Task: estimate the rSCAN result for Pb2HfSnO6 [P4mm, tetragonal].
Answer: cell volume V (10 atoms) 137.9 Å³

Task: estimate the LDA result for bcc Fe (remark: doubtful: the cell isn't fully relaxed).
Answer: cell volume V (2 atoms) 20.95 Å³

Q: What does r2SCAN+rVV10 give for CuBe2GaSe4 [I-4]?
A: The cell volume (16 atoms) is 305.8 Å³.

Task: estimate the r2SCAN result for Cs2LiCu5Se6 [Pmn21].
Answer: conventional cell volume (Z = 2) 648.5 Å³

Task: estimate the PBE result for CaMg2Bi2 [P-3m1, trigonal].
Answer: unit cell volume 153.4 Å³, number of formula units Z 1 and volume per atom 30.68 Å³

Task: estimate the r2SCAN result for NdTe2 [P4/nmm, tetragonal].
Answer: unit cell volume (6 atoms) 186.7 Å³

Q: What does PBEsol give for δ′-Ti2N?
A: The unit-cell volume is 148.0 Å³ and the number of formula units Z is 4.

Task: estimate the r2SCAN+rVV10 result for Rh2SbTe6 [Pnnm].
Answer: volume of the unit cell (18 atoms) 469.8 Å³ and volume per atom 26.10 Å³